Na2Mn3Cl8 [R-3m] by HSE06 hybrid DFT => volume of the unit cell (hexagonal axes, 39 atoms) 957.1 Å³
AuCu<sub>2</sub>Zn [P4/mmm] by r2SCAN meta-GGA => volume of the unit cell (4 atoms) 54.15 Å³, volume per atom 13.54 Å³